RPBE predicts that a (100)-oriented AgPt₃O₄ surface [Pm-3n] has an O adsorption energy (RPBE) of 1.45 eV, an OOH adsorption energy (RPBE) of 3.92 eV and a RPBE-calculated ΔE_ads(O) − ΔE_ads(OOH) of -2.47 eV.

GGA-PBEsol predicts that Pt₄Cu₂Al₉ [P3m1] has an electronic density of states near the Fermi level (within about 0.4 eV) of 0.202 states/eV per atom.

r²SCAN predicts that Nb₅Zn [Cmmm] has a Vzz at the Zn nucleus of -0.84 ×10²¹ V/m², a Zn-site field-gradient asymmetry parameter of 0.56, an absolute value of the nuclear quadrupole coupling constant of zinc of 2.48 MHz and a highest Zn NQR frequency of 0.705 MHz.

r2SCAN+U gives CoMnTeO₆ [P4₂nm] a Co RMS displacement per axis at 298 K of 0.060 Å, a Mn RMS displacement per axis at 298 K of 0.052 Å, a Te RMS displacement per axis at 298 K of 0.048 Å and an O RMS displacement per axis at 298 K of 0.072 Å.

r²SCAN gives Hf₂Ru₃In [P4/mmm] a calculated energy gap of 0.00 eV.

r2SCAN+rVV10 gives monoclinic Ga₂O₃(100) covered by kesterite Cu₂ZnGeTe₄(100), fit 2 a work of separation of 0.205 J/m2, a minimum interfacial distance of 3.08 Å and an interface dipole (ID) of -0.405 eV.

r²SCAN predicts that BaAlSi₄O₃N₅ [Cmc2₁] (at 600 K) has a κph ∥ a of 2.9 W/m·K, a lattice thermal conductivity along the b axis of 1.6 W/m·K and a lattice thermal conductivity along the c axis of 2.0 W/m·K.

r²SCAN gives NbSnBi [Fddd] an intensity reflection coefficient at 450 nm of 56 %, an intensity reflection coefficient at 550 nm of 54 %, an intensity reflection coefficient at 633 nm of 55 % and an intensity reflection coefficient at 650 nm of 55 %.

HSE gives Pt₃Au₆ZnHg₂ [Cmm2] (+2% biaxial strain in the (100) plane, other dimensions held) a calculated energy gap of 0.00 eV.

r2SCAN+rVV10 predicts that a (20-1)-oriented Ga(NO₂)(NO₃)₄ surface [C2] has a surface energy σ of 0.20 J/m2.

r2SCAN with HSE06 band edges predicts that aluminum on the beryllium site (Al_Be) in Na₂BeB₂O₅ [C2/c] has a number of unpaired electrons in the +1 charge state of 0.00, a number of unpaired electrons in the 0 charge state of 1 and a number of unpaired electrons in the -1 charge state of 0.00.

r2SCAN+rVV10 with HSE06 band edges gives selenium on the antimony site (Se_Sb) in Ca₅Al₂Sb₆ [Pbam] (site 4h at 0.16 0.09 0.5, in the growth that favours it most) (remark: further charges may be stable) a formation energy for EF in the middle of the band gap of 1.01 eV.

r²SCAN predicts that Mg₃Au₂In [P4/mmm] has an interband contribution to ε2 at 0.5 eV of 71, an interband contribution to ε2 at 0.75 eV of 67, an interband contribution to ε2 at 1 eV of 54, an interband contribution to ε2 at 1.25 eV of 35, an interband contribution to ε2 at 1.5 eV of 21 and an interband contribution to ε2 at 2 eV of 7.8.

r²SCAN predicts that Mg₂Ag₅Ga₅ [C2/m] has an interband contribution to ε2 at 3 eV of 8.4 and an interband contribution to ε2 at 5 eV of 3.1.

r2SCAN+rVV10 gives CaIn3Bi4 [C2/m] a N(EF) including spin-orbit coupling of 0.43 per eV per atom.

r²SCAN gives ScZrPd2 [P4/mmm] a λ at the reflectance dip of 410 nm and a dip reflectivity R_dip of 27 %.

r²SCAN predicts that SrAl₂O₄ [Ama2] has a switching energy barrier ΔE (upper limit) of 584 meV per atom, an ideal polarisation reversal field (upper limit) of 230 MV/cm and an excess energy of the non-polar reference phase over the polar crystal of 584 meV per atom.

SevenNet-0 (machine-learned potential) predicts that BaAgF₆ [C2/m] (remark: doubtful) has an E_form of -2.00 eV atom⁻¹.

r2SCAN + SOC gives AgScSeS [R3m] an undoped electrical conductivity over relaxation time along the a axis at 900 K of 0.0055 ×10¹⁸ per Ω m s and an undoped conductivity σ along lattice vector c divided by scattering time τ at 900 K of 0.0033 ×10¹⁸ per Ω m s.

r2SCAN shifted to the HSE06 gap predicts that AgBi(SO₄)₂ [R-3] has a direct-transition absorption onset at α = 1 × 10⁴ cm⁻¹ of 5.71 eV, a calculated absorption edge offset above Eg of 0.57 eV, a direct-transition absorption onset at α = 10 × 10⁴ cm⁻¹ of 5.90 eV, an α_direct at λ = 589 nm of 0.00 per μm and a limiting efficiency of a 0.5-micrometre-thick solar cell based on the direct absorption spectrum of 0.0 %.

r²SCAN gives CrNi₆Zn [P4/mmm] a bare intraband plasma frequency ħω_p of 3.45 eV, a minimum Drude plasma frequency over polarization directions of 2.67 eV, a lowest plasmon energy of 11.65 eV, a plasmonic figure of merit −ε′/ε″ at 633 nm of 0.57, an αs (opaque sample) of 31 % and a luminous transmittance of a 10 nm thick film of 15 %.

r²SCAN predicts that orthorhombic Cu₂ZnSiSe₄ (+2% biaxial strain in the (010) plane) has a calculated energy gap of 0.78 eV. When unstrained Cu2ZnSiSe4 (wurtz-stannite, Pmn21) is measured, the band gap is 2.2 eV (300 K, indirect).

HSE gives LiYS₂ [P3m1] an average electron effective mass of 0.88 m₀.

rVV10 predicts that Zr₃S₂Se₄ [R3] has a lowest optical-branch frequency at the BZ center (negative for an imaginary mode) of 59.90 1/cm.